Calculations on SrHgCl (P4/nmm) with r²SCAN+rVV10 yield a conventional cell volume of 164.9 Å³, a number of atoms in the cell of 6 and a volume per atom of 27.48 Å³.
Calculations on magnesium telluride (R3m) with HSE06 yield a unit cell volume (hexagonal axes, 18 atoms) of 607.7 Å³ and a volume per atom of 33.76 Å³.
With LDA, we obtain for SnGeSi (P3m1) a volume of the conventional unit cell (Z = 2) of 147.1 Å³.
With revTPSS, we obtain for SrAuCuGe$_{2}$ (I-4m2) a volume of the unit cell of 191.8 Å³ and a number of formula units Z of 2.